{"compound": "ScAlAs2", "space_group": "P-4m2", "method": "PBEsol", "remark": "doubtful", "mean electronic relative permittivity": 9.810, "mean lattice thermal conductivity at 300 K [W/(m K)]": 5.009, "lattice thermal conductivity across the c axis at 300 K [W/(m K)]": 6.392, "lattice thermal conductivity along the c axis at 300 K [W/(m K)]": 2.241, "mean lattice thermal conductivity at 300 K with a single isotope of each element [W/(m K)]": 5.009, "long-wavelength refractive index (mean over directions)": 3.132}
{"compound": "Ga3BP4", "space_group": "P-43m", "method": "PBEsol", "remark": "doubtful", "mean electronic relative permittivity": 11.16, "long-wavelength refractive index (mean over directions)": 3.341}
{"compound": "hafnia", "space_group": "P4₂/nmc", "method": "PBE", "mean electronic relative permittivity": 5.024, "long-wavelength refractive index (mean over directions)": 2.241, "birefringence (extraordinary less ordinary index)": -0.119, "lab value": "HfO2 (phase not stated): electronic permittivity = 4 (refractive index squared), refractive index = 2.08 (at 480 nm)"}